Calculations on rhombohedral Sr<sub>3</sub>YIrO<sub>6</sub> (R-3c, No. 167) with r2SCAN yield an electronic contribution to the dielectric constant of 4.45, an ionic dielectric constant of 8.95, a n of 2.11, an optical anisotropy Δn of 0.204, a sub-gap reflectivity R of 0.127 and a clamped-ion polarisability of 20.1 Å³ per formula unit.

Calculations on monoclinic Ca<sub>4</sub>Ta<sub>2</sub>O<sub>9</sub> (P2<sub>1</sub>/c, No. 14) with r2SCAN yield an electronic contribution to the dielectric constant of 4.00, an ionic dielectric constant of 23.3, a n of 2.00, an optical anisotropy Δn of 0.041, a sub-gap reflectivity R of 0.111 and a clamped-ion polarisability of 22.8 Å³ per formula unit.

Calculations on C4H3Cl4O4Rb (P-1) with r2SCAN and r2SCAN+rVV10 yield an electronic contribution to the dielectric constant of 2.56, an ionic dielectric constant of 1.16, a n of 1.60, an optical anisotropy Δn of 0.121, a sub-gap reflectivity R of 0.053 and a clamped-ion polarisability of 19.8 Å³ per formula unit.

Calculations on monoclinic BaCa<sub>2</sub>F<sub>6</sub> (C2/m, No. 12) with r2SCAN yield an electronic contribution to the dielectric constant of 1.98, an ionic dielectric constant of 4.93, a n of 1.41, an optical anisotropy Δn of 0.021, a sub-gap reflectivity R of 0.029 and a clamped-ion polarisability of 10.2 Å³ per formula unit.

With HSE06, we obtain for monoclinic HgBeS<sub>2</sub> (Cm, No. 8) an electronic contribution to the dielectric constant of 6.30, a n of 2.51, an optical anisotropy Δn of 0.142, a sub-gap reflectivity R of 0.185 and a clamped-ion polarisability of 11.8 Å³ per formula unit.

With r2SCAN and HSE06, we obtain for A-site-ordered perovskite SrCu<sub>3</sub>Sn<sub>4</sub>O<sub>12</sub> an electronic contribution to the dielectric constant of 4.28, an ionic dielectric constant of 7.79, a n of 2.07, an optical anisotropy Δn of 0.000, a sub-gap reflectivity R of 0.121 and a clamped-ion polarisability of 28.4 Å³ per formula unit.

Calculations on tetragonal FePdTeO<sub>6</sub> (P4<sub>2</sub>nm, No. 102) with PBEsol+U yield an electronic contribution to the dielectric constant of 12.0, an ionic dielectric constant of 8.72, a n of 3.47, an optical anisotropy Δn of 0.028, a sub-gap reflectivity R of 0.305 and a clamped-ion polarisability of 18.9 Å³ per formula unit.

Calculations on V3(PO4)2 (P21/c) with HSE06 yield an electronic contribution to the dielectric constant of 2.94, a n of 1.71, an optical anisotropy Δn of 0.036, a sub-gap reflectivity R of 0.069 and a clamped-ion polarisability of 15.7 Å³ per formula unit.

Calculations on orthorhombic PbLuCuSe<sub>3</sub> (Cmcm, No. 63) with r2SCAN yield an electronic contribution to the dielectric constant of 10.4, a n of 3.22, an optical anisotropy Δn of 0.191, a sub-gap reflectivity R of 0.276, a clamped-ion polarisability of 25.5 Å³ per formula unit and a highest longitudinal-optic (LO) polar mode frequency of 197 cm-1.

Calculations on trigonal RbAl(SeO<sub>4</sub>)<sub>2</sub> (P-3m1, No. 164) with HSE06 yield an electronic contribution to the dielectric constant of 2.42, a n of 1.56, an optical anisotropy Δn of 0.034, a sub-gap reflectivity R of 0.047 and a clamped-ion polarisability of 14.7 Å³ per formula unit.

Calculations on tetragonal PZO (I4/mcm, No. 140) with HSE06 yield an electronic contribution to the dielectric constant of 5.62, a n of 2.37, an optical anisotropy Δn of 0.048, a sub-gap reflectivity R of 0.165 and a clamped-ion polarisability of 10.2 Å³ per formula unit. Measurements on PbZrO3 (Pbam) find an electronic permittivity of 4.8 and a refractive index of 2.2 (at 589 nm, greatest principal value).

With HSE06, we obtain for triclinic C<sub>6</sub>H<sub>12</sub>FeN<sub>8</sub>O<sub>8</sub> (P-1, No. 2) an electronic contribution to the dielectric constant of 3.06, a n of 1.75, an optical anisotropy Δn of 0.500, a sub-gap reflectivity R of 0.074 and a clamped-ion polarisability of 31.8 Å³ per formula unit.

Calculations on tetragonal lanthanum oxyselenide (I4/mmm, No. 139) with r2SCAN yield an electronic contribution to the dielectric constant of 5.55, an ionic dielectric constant of 19.4, a n of 2.36, an optical anisotropy Δn of 0.133, a sub-gap reflectivity R of 0.163 and a clamped-ion polarisability of 14.9 Å³ per formula unit.

Calculations on monoclinic silver(I) oxalate (P2<sub>1</sub>/c, No. 14) with r2SCAN yield an electronic contribution to the dielectric constant of 3.81, an ionic dielectric constant of 3.85, a n of 1.95, an optical anisotropy Δn of 0.235, a sub-gap reflectivity R of 0.104 and a clamped-ion polarisability of 5.61 Å³ per formula unit.

Calculations on delafossite copper gallium oxide (R-3m, No. 166) with r2SCAN yield an electronic contribution to the dielectric constant of 5.47, an ionic dielectric constant of 4.35, a n of 2.34, an optical anisotropy Δn of 0.308, a sub-gap reflectivity R of 0.161 and a clamped-ion polarisability of 6.22 Å³ per formula unit.

With r2SCAN, we obtain for beta-cuprous chloride an electronic contribution to the dielectric constant of 4.46, a minimum optical phonon frequency at q = 0 of 33 cm-1, an ω<sub>max</sub>(Γ) with LO–TO splitting of 265 cm-1 and a mean polar phonon frequency of 158 cm-1. Measurements on CuCl (sphalerite, F-43m) find an electronic permittivity of 3.61.